trigonal Ni₄B₉N₉Br₈ in P3m1, No. 156 / r2SCAN+rVV10 / density ρ 3.94 g/cm3 / signed distance to the hull of all other phases (positive above) 14 meV/atom / crystal binding energy relative to isolated atoms 5.49 eV per atom
As2SeS2 in R-3m, electrons / r2SCAN with spin–orbit coupling (remark: The undoped crystal's own electrons and holes change the coefficient by 10 μV/K or more up to 10¹⁹ per cm³ at 900 K, and the second set's often at heavier doping and lower temperature too. Those values hang on the gap, and on giving electrons and holes the same relaxation time. r2SCAN usually makes a gap too narrow. HSE06 gives these bands a gap of 1.16 eV) / (PF/τ)_max (300 K, abs(S) ≥ 100 μV/K) 10 ×10¹⁰ W/(m K² s)
rhombohedral Be₃MgSeTe₃ in R3m, No. 160, under uniaxial strain of -2.4% in the [0001] direction / DFT-HSE06 / mean strain normal to the load axis 0.557 %
Ca2PF in Pmmn, (112) surface / DFT-r2SCAN / γ_surf 0.68 J m⁻²
Mg2Ge2SbP3 in C2, (11-1) surface / DFT-r2SCAN / γ_surf 0.68 J m⁻²
hexagonal Mn₃Ni in P6₃/mmc, No. 194, (0001)-oriented surface, Mn₃Ni-terminated, with Mn₃Ni beneath / DFT-r2SCAN / workfunction 4.59 eV
rhombohedral MgZn₃STe₃ in R3m, No. 160 / DFT-PBEsol / bulk modulus 50 GPa
LaGdO2Br2 in P4mm / r2SCAN+rVV10 / average Bader charge of La 2.08 e / average Bader charge of Gd 2.12 e / average Bader charge of O -1.35 e / average Bader charge of Br -0.75 e